Calculated properties

When a carbon interstitial defect ($\mathrm{C_{i}}$) in amorphous HfO$_{2}$ (mean over sites) is calculated with HSE06 (remark: this method failed its lab check; a learned potential made the glass), the effective U for charge state -3 is -0.92 eV. We ran HSE06 on a zirconium vacancy (VZr) in amorphous ZrO$_{2}$ (mean over sites) (remark: this method failed its lab check; a learned potential made the glass) and found that its effective U for charge state -3 is -0.59 eV. We ran HSE06 on As on Ga's site in amorphous InGaZnO4 (mean over sites) (remark: this method failed its lab check; a learned potential made the glass; only 3 of 6 sites gave a value) and found that its effective U for charge state 0 is 2.41 eV. When an iridium-on-aluminum substitution (IrAl) in amorphous Al$_{2}$O$_{3}$ (mean over sites) is calculated with HSE06 (remark: this method failed its lab check; a learned potential made the glass), the effective U for charge state +1 is 1.29 eV, the effective U for charge state 0 is 1.61 eV and the effective U for charge state -1 is 0.57 eV. We ran HSE06 on Ge on Si's site in amorphous SiO2 (mean over sites) (remark: this method failed its lab check; a learned potential made the glass; HSE06 spreads holes too much in silica) and found that its effective U for charge state -1 is -0.32 eV.